Simulation summary

When BaPt2Sb2 (C2/m) is calculated with r2SCAN+rVV10, the absorptive part of the interband relative permittivity at 3 eV is 9.7 and the absorptive part of the interband relative permittivity at 5 eV is 7.8.
We ran r2SCAN meta-GGA on MnCo2 (Cmcm) and found that its absorptive part of the interband relative permittivity at 0.5 eV is 38, its absorptive part of the interband relative permittivity at 0.75 eV is 32, its absorptive part of the interband relative permittivity at 1 eV is 26, its absorptive part of the interband relative permittivity at 1.25 eV is 27, its absorptive part of the interband relative permittivity at 1.5 eV is 23 and its absorptive part of the interband relative permittivity at 2 eV is 21.
When TaNiGe (P4/nmm) is calculated with r2SCAN meta-GGA, the absorptive part of the interband relative permittivity at 0.5 eV is 56, the absorptive part of the interband relative permittivity at 0.75 eV is 44, the absorptive part of the interband relative permittivity at 1 eV is 25, the absorptive part of the interband relative permittivity at 1.25 eV is 23, the absorptive part of the interband relative permittivity at 1.5 eV is 24 and the absorptive part of the interband relative permittivity at 2 eV is 20.
When Zr3RuGa3 (C2/m) is calculated with r2SCAN meta-GGA, the absorptive part of the interband relative permittivity at 0.5 eV is 76, the absorptive part of the interband relative permittivity at 0.75 eV is 39, the absorptive part of the interband relative permittivity at 1 eV is 31, the absorptive part of the interband relative permittivity at 1.25 eV is 25, the absorptive part of the interband relative permittivity at 1.5 eV is 23 and the absorptive part of the interband relative permittivity at 2 eV is 18.
We ran r2SCAN meta-GGA on Ta8Mo (I4/mmm) and found that its absorptive part of the interband relative permittivity at 3 eV is 17 and its absorptive part of the interband relative permittivity at 5 eV is 14.
We ran r2SCAN meta-GGA on LaPtSn3 (P2_1/m) and found that its absorptive part of the interband relative permittivity at 0.5 eV is 36, its absorptive part of the interband relative permittivity at 0.75 eV is 30, its absorptive part of the interband relative permittivity at 1 eV is 39, its absorptive part of the interband relative permittivity at 1.25 eV is 36, its absorptive part of the interband relative permittivity at 1.5 eV is 31 and its absorptive part of the interband relative permittivity at 2 eV is 28.
We ran r2SCAN meta-GGA on Rb3LiTl2F9 (P-3m1) and found that its absorptive part of the interband relative permittivity at 0.5 eV is 0.00, its absorptive part of the interband relative permittivity at 0.75 eV is 0.00, its absorptive part of the interband relative permittivity at 1 eV is 0.68, its absorptive part of the interband relative permittivity at 1.25 eV is 2.0, its absorptive part of the interband relative permittivity at 1.5 eV is 1.7 and its absorptive part of the interband relative permittivity at 2 eV is 0.86.
We ran r2SCAN meta-GGA on Y3Cu2Ge4 (C2/m) and found that its absorptive part of the interband relative permittivity at 0.5 eV is 31, its absorptive part of the interband relative permittivity at 0.75 eV is 21, its absorptive part of the interband relative permittivity at 1 eV is 25, its absorptive part of the interband relative permittivity at 1.25 eV is 23, its absorptive part of the interband relative permittivity at 1.5 eV is 20 and its absorptive part of the interband relative permittivity at 2 eV is 19.
We ran r2SCAN meta-GGA on MoPd4Pt4 (I4/mmm) and found that its absorptive part of the interband relative permittivity at 0.5 eV is 109, its absorptive part of the interband relative permittivity at 0.75 eV is 88, its absorptive part of the interband relative permittivity at 1 eV is 67, its absorptive part of the interband relative permittivity at 1.25 eV is 70, its absorptive part of the interband relative permittivity at 1.5 eV is 51 and its absorptive part of the interband relative permittivity at 2 eV is 40.
We ran r2SCAN+rVV10 on BaGaBi2 (C2/c) and found that its absorptive part of the interband relative permittivity at 3 eV is 15 and its absorptive part of the interband relative permittivity at 5 eV is 6.9.
We ran r2SCAN meta-GGA on La2Rh3IrGa4 (P-4m2) and found that its absorptive part of the interband relative permittivity at 0.5 eV is 34, its absorptive part of the interband relative permittivity at 0.75 eV is 29, its absorptive part of the interband relative permittivity at 1 eV is 22, its absorptive part of the interband relative permittivity at 1.25 eV is 24, its absorptive part of the interband relative permittivity at 1.5 eV is 23 and its absorptive part of the interband relative permittivity at 2 eV is 21.
When Y6Cu5Zn (Cmmm) is calculated with r2SCAN meta-GGA, the absorptive part of the interband relative permittivity at 0.5 eV is 53, the absorptive part of the interband relative permittivity at 0.75 eV is 52, the absorptive part of the interband relative permittivity at 1 eV is 33, the absorptive part of the interband relative permittivity at 1.25 eV is 15, the absorptive part of the interband relative permittivity at 1.5 eV is 8.5 and the absorptive part of the interband relative permittivity at 2 eV is 6.9.
We ran r2SCAN meta-GGA on Ca2Ag5 (Ibam) and found that its absorptive part of the interband relative permittivity at 3 eV is 3.2 and its absorptive part of the interband relative permittivity at 5 eV is 4.0.
When Ba5Si3F (I4/mcm) is calculated with r2SCAN meta-GGA, the absorptive part of the interband relative permittivity at 3 eV is 7.9 and the absorptive part of the interband relative permittivity at 5 eV is 5.2.
We ran r2SCAN meta-GGA on HfPdPtZn (I-4m2) and found that its absorptive part of the interband relative permittivity at 3 eV is 15 and its absorptive part of the interband relative permittivity at 5 eV is 11.
We ran r2SCAN meta-GGA on Y3Rh2Ir7 (R-3m) and found that its absorptive part of the interband relative permittivity at 3 eV is 19 and its absorptive part of the interband relative permittivity at 5 eV is 6.6.